Simulation summary

When cubic Ba$_4$Cu$_3$Ge$_{20}$ in Pm-3n, #223 is calculated with PBEsol, the cell volume is 1197 Å³ and the number of atoms in the cell is 54.
When orthorhombic Ca$_2$CdGe in Fmmm, #69 is calculated with revPBE, the cell volume (32 atoms) is 856.1 Å³.
We ran HSEsol on B2 HoRh and found that its cell volume (2 atoms) is 37.48 Å³ and its volume per atom is 18.74 Å³.
We ran EAM (force field) on triclinic TaTiW$_8$ in P-1, #2 and found that its cell volume is 162.1 Å³ and its number of formula units Z is 1.
When rutile hafnia is calculated with LDA, the cell volume (6 atoms) is 73.02 Å³.
When alpha-TeVO$_4$ is calculated with r2SCAN, the cell volume is 307.2 Å³ and the number of atoms in the cell is 24.
When orthorhombic RuCu in Amm2, #38 is calculated with r2SCAN, the cell volume (Z = 6) is 151.6 Å³.
We ran PET-OMat-S (machine-learned potential) on orthorhombic Zr$_2$NiAuIn in Cmmm, #65 and found that its cell volume is 381.8 Å³ and its number of atoms in the cell is 20.
We ran PBE on orthorhombic InGa$_3$N$_4$ in Amm2, #38 and found that its cell volume is 205.1 Å³, its number of atoms in the cell is 16 and its volume per atom is 12.82 Å³.
When monoclinic Ba$_2$CeBr$_8$ in C2/m, #12 is calculated with r2SCAN+rVV10, the cell volume is 869.0 Å³, the number of atoms in the cell is 22 and the volume per atom is 39.50 Å³.
When Ge4STe3 in R3m is calculated with r2SCAN, the cell volume (hexagonal axes) is 636.2 Å³ and the number of atoms in the cell is 24.
When rhombohedral RuNiAl$_4$ in R-3m, #166 is calculated with r2SCAN, the cell volume (hexagonal axes) is 283.6 Å³ and the number of atoms in the cell is 18.
When hexagonal CaCuSb in P6$_3$/mmc, #194 is calculated with HSE06, the cell volume (Z = 2) is 141.8 Å³.
We ran r2SCAN+rVV10 on Cs2Mo3Te3 in P-6m2 and found that its cell volume (16 atoms) is 509.0 Å³.
We ran HSE06 on tetragonal spinel lithium zinc niobate and found that its cell volume is 309.7 Å³ and its number of formula units Z is 4.
When orthorhombic Hf$_4$InGa in Cmmm, #65 is calculated with PET-OMat-S (machine-learned potential), the cell volume is 254.3 Å³ and the number of formula units Z is 2.
We ran PBEsol on tetragonal Zr$_2$N in I4$_1$/amd, #141 and found that its cell volume (Z = 4) is 192.1 Å³.
When Ge4Bi3SbTe10 in Pm is calculated with rev-vdW-DF2, the cell volume is 610.1 Å³ and the number of atoms in the cell is 18.
We ran HSE06 on Mn5Pt in P-62m and found that its cell volume is 65.75 Å³ and its number of atoms in the cell is 6.
We ran PBEsol on ZrSi2O6 in C2 and found that its cell volume (Z = 2) is 282.5 Å³.
When monoclinic LuAlC in P2$_1$/m, #11 is calculated with PET-MAD-S 1.6 (machine-learned potential), the cell volume (6 atoms) is 91.12 Å³ and the volume per atom is 15.19 Å³.
When monoclinic Ca$_4$HfPtO$_8$ in P2/m, #10 is calculated with PBEsol, the cell volume is 177.1 Å³, the number of atoms in the cell is 14 and the volume per atom is 12.65 Å³.
When rhombohedral Zr$_2$AlC in R3m, #160 is calculated with PET-MAD-S 1.6 (machine-learned potential), the cell volume (hexagonal axes) is 208.9 Å³ and the number of atoms in the cell is 12.
When monoclinic ZrGe$_2$SSe$_5$ in Cm, #8 is calculated with rev-vdW-DF2, the cell volume (18 atoms) is 431.3 Å³.